Calculated properties

formula  symmetry  theory  result
Al3Zn5Ag3  P3m1, #156  DFT-r2SCAN  volume of the conventional unit cell 176.3 Å³; number of formula units Z 1
AsNbO4  P-4m2  DFT-PBEsol  conventional cell volume 64.82 Å³; number of formula units Z 1
GaInNiLa  Cmmm, #65  MACE-MPA-0 (machine-learned potential)  volume of the conventional unit cell (16 atoms) 355.2 Å³
MnCdSe2  I-42d, #122  SevenNet-0 (machine-learned potential)  volume of the unit cell (16 atoms) 445.1 Å³
C40 TaSi2  P6_422, #181  DFT-HSE06  unit cell volume 129.2 Å³; number of atoms in the cell 9
fluorite-type LaH2  -  PW91  unit cell volume 181.0 Å³; number of formula units Z 4
ZnNaRbS2  C2/c, #15  DFT-HSE06  conventional cell volume (Z = 4) 515.1 Å³; volume per atom 25.76 Å³
B3AlN4  P3m1, #156  DFT-PBEsol  cell volume 55.95 Å³; number of atoms in the cell 8; volume per atom 6.994 Å³
SrMnOsO4  I4mm  DFT-r2SCAN  conventional cell volume (14 atoms) 179.2 Å³
IrLa2  P4_2/mnm, #136  DFT-r2SCAN  conventional cell volume (Z = 2) 202.7 Å³
YLaO2BrI  Imm2, #44  rVV10  unit-cell volume 566.1 Å³; number of formula units Z 4
tetragonal perovskite Ti2LaLiO6  -  MACE-MPA-0 (machine-learned potential)  cell volume V 118.6 Å³; number of formula units Z 1; volume per atom 11.86 Å³
antifluorite K2O  Fm-3m, #225  DFT-r2SCAN  cell volume V (Z = 4) 257.9 Å³
YPt4In  F-43m  DFT-r2SCAN  unit cell volume (Z = 4) 437.0 Å³
Cu2MoTaTi2  P4mm, #99  vdW-DF3-opt1  volume of the unit cell (Z = 1) 87.93 Å³; volume per atom 14.65 Å³
AlYO2S  P4mm, #99  DFT-r2SCAN  volume of the unit cell 72.95 Å³; number of formula units Z 1
Th2LuH6  I4/mmm, #139  DFT-r2SCAN  unit cell volume 227.0 Å³; number of formula units Z 2
Hg4SeTe3  R3m, #160  MACE-MPA-0+D3(BJ) (machine-learned potential)  volume of the unit cell (hexagonal axes) 815.6 Å³; number of formula units Z 3
TiSc2SrS6  P2_12_12_1, #19  DFT-r2SCAN  conventional cell volume (80 atoms) 1742 Å³
Ac4N2Se3  C2/m, #12  TM  cell volume (18 atoms) 497.9 Å³
SnGaPt  P4/nmm, #129  r2SCAN+rVV10  conventional cell volume 118.6 Å³; number of atoms in the cell 6; volume per atom 19.77 Å³
alpha-NbO2  -  MACE-MPA-0 (a learned potential that was trained on PBE), at its own relaxed structure and not DFT's  unit-cell volume 1174 Å³; number of formula units Z 32
OsWV2  Fm-3m, #225  DFT-r2SCAN  conventional cell volume 222.7 Å³; number of atoms in the cell 16; volume per atom 13.92 Å³
WTiN  P3m1, #156  DFT-PBEsol  conventional cell volume (3 atoms) 35.76 Å³
Hg7S5Se2  R3m, #160  DFT-r2SCAN  cell volume V (hexagonal axes) 1134 Å³; number of formula units Z 3
Mg4S3Te  P-4m2  DFT-PBEsol  volume of the unit cell 199.1 Å³; number of atoms in the cell 8
AlKTe2  I4/mcm, #140  DFT-r2SCAN  unit cell volume (16 atoms) 524.2 Å³
Sn2Au3Pd3  R-3m, #166  PET-OMat-S (machine-learned potential)  unit cell volume (hexagonal axes) 435.5 Å³; number of atoms in the cell 24
tetragonal KHF2  -  DFT (LDA)  cell volume (Z = 4) 195.7 Å³
Zn4CuNi2  I4/mmm, #139  AM05  unit cell volume 180.4 Å³; number of atoms in the cell 14
B2 ZrRu  Pm-3m  B3LYP  cell volume V 35.48 Å³; number of formula units Z 1
PbOs2Ce6  C2/m, #12  DFT-r2SCAN  unit cell volume 466.9 Å³; number of atoms in the cell 18; volume per atom 25.94 Å³